Calculated properties

formula; space group; experiment; method; result
Y₄Mg₃Co₂; P2/m; -; DFT (r2SCAN); "E above hull 16 meV atom⁻¹; cohesion energy 3.56 eV atom⁻¹; N(E_F) 0.71 per eV per atom; γ_bare 15.12 mJ/(mol K²); mass density 4.15 g/cm³"
Ti4Mo; I4/m; Ti0.8Mo0.2 (alloy, Im-3m): Sommerfeld coefficient 7.1 mJ/(mol K²) (quenched, nominal composition, low-temperature specific heat); DFT (r2SCAN); "E above hull 28 meV atom⁻¹; cohesion energy 4.90 eV atom⁻¹; N(E_F) 1.37 per eV per atom; γ_bare 16.20 mJ/(mol K²); mass density 5.66 g/cm³"
Ba3UTe7; Imm2; -; r2SCAN+rVV10; "E above hull 39 meV atom⁻¹; cohesion energy 4.17 eV atom⁻¹; N(E_F) 0.04 per eV per atom; γ_bare 1.1 mJ/(mol K²); mass density 6.19 g/cm³; SOC-corrected formation energy -1.407 eV atom⁻¹"
Ta₆Mo₅Sn; Immm; -; DFT (r2SCAN); "E above hull 22 meV atom⁻¹; cohesion energy 6.75 eV atom⁻¹; N(E_F) 0.58 per eV per atom; γ_bare 16.6 mJ/(mol K²); mass density 13.62 g/cm³; SOC-corrected formation energy -0.161 eV atom⁻¹"
LiCaCd₂F₈; Pmmm; -; DFT (r2SCAN); "E above hull 93 meV atom⁻¹; cohesion energy 3.82 eV atom⁻¹; N(E_F) 0.51 per eV per atom; γ_bare 14.5 mJ/(mol K²); mass density 4.69 g/cm³"
Cr3PdP4; Pm; -; DFT (r2SCAN); "E above hull 80 meV atom⁻¹; cohesion energy 3.99 eV atom⁻¹; N(E_F) 0.57 per eV per atom; γ_bare 10.72 mJ/(mol K²); mass density 5.73 g/cm³"
FePd2Te6; C2/m; -; r2SCAN+rVV10; "E above hull 30 meV atom⁻¹; cohesion energy 3.44 eV atom⁻¹; N(E_F) 0.50 per eV per atom; γ_bare 10.71 mJ/(mol K²); mass density 7.77 g/cm³; SOC-corrected formation energy -0.234 eV atom⁻¹"
Rh4Sn3Ge; Pm; -; DFT (r2SCAN); "E above hull 40 meV atom⁻¹; cohesion energy 4.91 eV atom⁻¹; N(E_F) 0.39 per eV per atom; γ_bare 7.28 mJ/(mol K²); mass density 9.73 g/cm³; SOC-corrected formation energy -0.476 eV atom⁻¹"
Sc₆NiSb₂; P6̄2m; -; DFT (r2SCAN); "E above hull 9 meV atom⁻¹; cohesion energy 4.47 eV atom⁻¹; N(E_F) 0.66 per eV per atom; γ_bare 13.95 mJ/(mol K²); mass density 4.80 g/cm³; SOC-corrected formation energy -0.704 eV atom⁻¹"
Y3Mg3CuSn2; P-62m; -; DFT (r2SCAN); "E above hull 0.0 meV atom⁻¹; cohesion energy 3.68 eV atom⁻¹; N(E_F) 0.30 per eV per atom; γ_bare 6.39 mJ/(mol K²); mass density 4.97 g/cm³; SOC-corrected formation energy -0.576 eV atom⁻¹"
Ba₂Ag₃Sb₅; C2/c; -; r2SCAN+rVV10; "E above hull 96 meV atom⁻¹; cohesion energy 3.27 eV atom⁻¹; N(E_F) 0.37 per eV per atom; γ_bare 8.7 mJ/(mol K²); mass density 6.98 g/cm³; SOC-corrected formation energy -0.482 eV atom⁻¹"
LaNiPdSb2; P4/nmm; -; DFT (r2SCAN); "E above hull 0.0 meV atom⁻¹; cohesion energy 4.43 eV atom⁻¹; N(E_F) 0.34 per eV per atom; γ_bare 4.00 mJ/(mol K²); mass density 8.49 g/cm³; SOC-corrected formation energy -0.876 eV atom⁻¹"
Mg₃Al₁₃; Amm2; -; DFT (r2SCAN); "E above hull 31 meV atom⁻¹; cohesion energy 3.21 eV atom⁻¹; N(E_F) 0.32 per eV per atom; γ_bare 12.0 mJ/(mol K²); mass density 2.59 g/cm³"
Hf₅TaRu₆; Immm; -; DFT (r2SCAN); "E above hull 12 meV atom⁻¹; cohesion energy 7.24 eV atom⁻¹; N(E_F) 0.35 per eV per atom; γ_bare 9.8 mJ/(mol K²); mass density 13.98 g/cm³; SOC-corrected formation energy -0.790 eV atom⁻¹"
Ta2Co; I4/mcm; -; DFT (r2SCAN); "E above hull 0.0 meV atom⁻¹; cohesion energy 7.06 eV atom⁻¹; N(E_F) 0.80 per eV per atom; γ_bare 5.64 mJ/(mol K²); mass density 15.23 g/cm³; SOC-corrected formation energy -0.194 eV atom⁻¹"
La₂Pt₆AlGe; C2/m; -; DFT (r2SCAN); "E above hull 93 meV atom⁻¹; cohesion energy 5.95 eV atom⁻¹; N(E_F) 0.32 per eV per atom; γ_bare 7.4 mJ/(mol K²); mass density 12.57 g/cm³; SOC-corrected formation energy -0.965 eV atom⁻¹"
FeIrZn; Cmcm; -; DFT (r2SCAN); "E above hull 61 meV atom⁻¹; cohesion energy 4.60 eV atom⁻¹; N(E_F) 0.46 per eV per atom; γ_bare 3.27 mJ/(mol K²); mass density 13.06 g/cm³; SOC-corrected formation energy -0.175 eV atom⁻¹"
La₂AlSn₈; P4/mmm; -; DFT (r2SCAN); "E above hull 100 meV atom⁻¹; cohesion energy 3.72 eV atom⁻¹; N(E_F) 0.52 per eV per atom; γ_bare 13.5 mJ/(mol K²); mass density 6.92 g/cm³; SOC-corrected formation energy -0.308 eV atom⁻¹"
Y₄As₃; R3̄m; -; r2SCAN+rVV10; "E above hull 55 meV atom⁻¹; cohesion energy 5.31 eV atom⁻¹; N(E_F) 0.38 per eV per atom; γ_bare 6.23 mJ/(mol K²); mass density 5.19 g/cm³"
Sr₂Pt₆BAs; I4mm; -; DFT (r2SCAN); "E above hull 57 meV atom⁻¹; cohesion energy 5.42 eV atom⁻¹; N(E_F) 0.17 per eV per atom; γ_bare 4.0 mJ/(mol K²); mass density 13.05 g/cm³; SOC-corrected formation energy -0.692 eV atom⁻¹"
MgRhAl₃; Pnma; -; DFT (r2SCAN); "E above hull 87 meV atom⁻¹; cohesion energy 4.06 eV atom⁻¹; N(E_F) 0.33 per eV per atom; γ_bare 3.95 mJ/(mol K²); mass density 4.06 g/cm³"
BaCa₂EuSb₂O; I4mm; -; r2SCAN+rVV10; "E above hull 7 meV atom⁻¹; cohesion energy 4.40 eV atom⁻¹; N(E_F) 0.06 per eV per atom; γ_bare 1.05 mJ/(mol K²); mass density 5.24 g/cm³; SOC-corrected formation energy -1.901 eV atom⁻¹"
Sr₃Bi₂; R3̄; -; r2SCAN+rVV10; "E above hull 0.0 meV atom⁻¹; cohesion energy 3.30 eV atom⁻¹; N(E_F) 0.003 per eV per atom; γ_bare 0.035 mJ/(mol K²); mass density 5.69 g/cm³; SOC-corrected formation energy -1.096 eV atom⁻¹"
Ag₃Hg₂Cl₈; C2/m; -; r2SCAN+rVV10; "E above hull 56 meV atom⁻¹; cohesion energy 2.34 eV atom⁻¹; N(E_F) 0.58 per eV per atom; γ_bare 17.8 mJ/(mol K²); mass density 5.16 g/cm³; SOC-corrected formation energy -0.687 eV atom⁻¹"
Ti6NbSb; Amm2; -; DFT (r2SCAN); "E above hull 43 meV atom⁻¹; cohesion energy 4.81 eV atom⁻¹; N(E_F) 0.80 per eV per atom; γ_bare 15.04 mJ/(mol K²); mass density 5.87 g/cm³; SOC-corrected formation energy -0.178 eV atom⁻¹"
La₂Cr₂C₃; C2/m; -; DFT (r2SCAN); "E above hull 20 meV atom⁻¹; cohesion energy 5.60 eV atom⁻¹; N(E_F) 0.49 per eV per atom; γ_bare 8.19 mJ/(mol K²); mass density 6.51 g/cm³"
SnP4; P21/c; -; DFT (r2SCAN); "E above hull 105 meV atom⁻¹; cohesion energy 3.28 eV atom⁻¹; N(E_F) 0.18 per eV per atom; γ_bare 2.05 mJ/(mol K²); mass density 3.60 g/cm³; SOC-corrected formation energy 0.086 eV atom⁻¹"
Ba6Pt2As; C2/m; -; r2SCAN+rVV10; "E above hull 46 meV atom⁻¹; cohesion energy 3.97 eV atom⁻¹; N(E_F) 0.47 per eV per atom; γ_bare 9.90 mJ/(mol K²); mass density 5.09 g/cm³; SOC-corrected formation energy -0.753 eV atom⁻¹"
LaPd₆Al; P4/mmm; -; DFT (r2SCAN); "E above hull 43 meV atom⁻¹; cohesion energy 4.71 eV atom⁻¹; N(E_F) 0.39 per eV per atom; γ_bare 7.36 mJ/(mol K²); mass density 10.07 g/cm³"
SrPdAl; Pnma; -; DFT (r2SCAN); "E above hull 43 meV atom⁻¹; cohesion energy 3.80 eV atom⁻¹; N(E_F) 0.46 per eV per atom; γ_bare 3.27 mJ/(mol K²); mass density 5.30 g/cm³"
YRhSn₂; Cmcm; -; DFT (r2SCAN); "E above hull 5 meV atom⁻¹; cohesion energy 4.79 eV atom⁻¹; N(E_F) 0.38 per eV per atom; γ_bare 3.56 mJ/(mol K²); mass density 8.19 g/cm³; SOC-corrected formation energy -0.763 eV atom⁻¹"
W8Mo2Fe; C2/m; -; DFT (r2SCAN); "E above hull 73 meV atom⁻¹; cohesion energy 7.17 eV atom⁻¹; N(E_F) 0.41 per eV per atom; γ_bare 10.7 mJ/(mol K²); mass density 16.69 g/cm³; SOC-corrected formation energy 0.077 eV atom⁻¹"